Computed values

Conduction electrons in Mg5BaSi3 (Cmcm) was studied in HSE06 + spin-orbit coupling, where its thermoelectric power (TEP) at 900 K with doping of 1e+18 per cubic centimetre equals -8 μV K⁻¹, its thermoelectric power (TEP) at 900 K with doping of 1e+19 per cubic centimetre equals -24 μV K⁻¹, its thermoelectric power (TEP) at 900 K with doping of 1e+20 per cubic centimetre equals -129 μV K⁻¹ and its thermoelectric power (TEP) at 900 K with doping of 1e+21 per cubic centimetre equals -79 μV K⁻¹.
Within r2SCAN + spin-orbit coupling, electrons in Ba3SrMg4F16 (Cm) is found to have a thermoelectric power (TEP) at 900 K with doping of 1e+18 per cubic centimetre of -560 μV K⁻¹, a thermoelectric power (TEP) at 900 K with doping of 1e+19 per cubic centimetre of -363 μV K⁻¹ and a thermoelectric power (TEP) at 900 K with doping of 1e+20 per cubic centimetre of -177 μV K⁻¹.
Within r2SCAN + spin-orbit coupling, conduction electrons in silver metasilicate (P212121) (remark: The undoped crystal's own electrons and holes change the coefficient by 10 μV/K or more up to 10¹⁸ per cm³ at 900 K, and the second set's often at heavier doping and lower temperature too. Those values hang on the gap, and on giving electrons and holes the same relaxation time. r2SCAN usually makes a gap too narrow. HSE06 gives these bands a gap of 2.00 eV) is found to have a thermoelectric power (TEP) at 900 K with doping of 1e+18 per cubic centimetre of -520 μV K⁻¹, a thermoelectric power (TEP) at 900 K with doping of 1e+19 per cubic centimetre of -353 μV K⁻¹ and a thermoelectric power (TEP) at 900 K with doping of 1e+20 per cubic centimetre of -169 μV K⁻¹.
Hole carriers in aluminum nitride (R3m) was studied in HSE06 + spin-orbit coupling, where its thermoelectric power (TEP) at 900 K with doping of 1e+18 per cubic centimetre equals 822 μV K⁻¹, its thermoelectric power (TEP) at 900 K with doping of 1e+19 per cubic centimetre equals 624 μV K⁻¹, its thermoelectric power (TEP) at 900 K with doping of 1e+20 per cubic centimetre equals 427 μV K⁻¹ and its thermoelectric power (TEP) at 900 K with doping of 1e+21 per cubic centimetre equals 239 μV K⁻¹.
Conduction electrons in silver chromate (Fd-3m) was studied in r2SCAN + spin-orbit coupling (remark: The undoped crystal's own electrons and holes change the coefficient by 10 μV/K or more up to 10¹⁸ per cm³ at 900 K, and the second set's often at heavier doping and lower temperature too. Those values hang on the gap, and on giving electrons and holes the same relaxation time. r2SCAN usually makes a gap too narrow. HSE06 gives these bands a gap of 2.42 eV), where its thermoelectric power (TEP) at 900 K with doping of 1e+18 per cubic centimetre equals -808 μV K⁻¹, its thermoelectric power (TEP) at 900 K with doping of 1e+19 per cubic centimetre equals -652 μV K⁻¹, its thermoelectric power (TEP) at 900 K with doping of 1e+20 per cubic centimetre equals -454 μV K⁻¹ and its thermoelectric power (TEP) at 900 K with doping of 1e+21 per cubic centimetre equals -255 μV K⁻¹.
Within HSE06 + spin-orbit coupling, conduction electrons in xenotime yttrium phosphate is found to have a thermoelectric power (TEP) at 900 K with doping of 1e+18 per cubic centimetre of -814 μV K⁻¹, a thermoelectric power (TEP) at 900 K with doping of 1e+19 per cubic centimetre of -616 μV K⁻¹, a thermoelectric power (TEP) at 900 K with doping of 1e+20 per cubic centimetre of -418 μV K⁻¹ and a thermoelectric power (TEP) at 900 K with doping of 1e+21 per cubic centimetre of -225 μV K⁻¹.
Within HSE06 + spin-orbit coupling, conduction electrons in InScS2 (R3m) is found to have a thermoelectric power (TEP) at 900 K with doping of 1e+18 per cubic centimetre of -428 μV K⁻¹, a thermoelectric power (TEP) at 900 K with doping of 1e+19 per cubic centimetre of -527 μV K⁻¹, a thermoelectric power (TEP) at 900 K with doping of 1e+20 per cubic centimetre of -338 μV K⁻¹ and a thermoelectric power (TEP) at 900 K with doping of 1e+21 per cubic centimetre of -164 μV K⁻¹.
Conduction electrons in CaSrBaSeO6 (F-43m) was studied in HSE06 + spin-orbit coupling, where its thermoelectric power (TEP) at 900 K with doping of 1e+18 per cubic centimetre equals -563 μV K⁻¹, its thermoelectric power (TEP) at 900 K with doping of 1e+19 per cubic centimetre equals -367 μV K⁻¹, its thermoelectric power (TEP) at 900 K with doping of 1e+20 per cubic centimetre equals -188 μV K⁻¹ and its thermoelectric power (TEP) at 900 K with doping of 1e+21 per cubic centimetre equals -102 μV K⁻¹.